First-principles data

* Cs$_{3}$CoBr$_{5}$ in I4/mcm: r²SCAN+U+rVV10 theoretical band gap 3.09 eV
* MgHfZr$_{6}$ in P4/mmm: DFT-r2SCAN states at Fermi level with spin-orbit coupling 1.24 per eV per atom, cohesive energy with spin-orbit coupling 5.11 eV/atom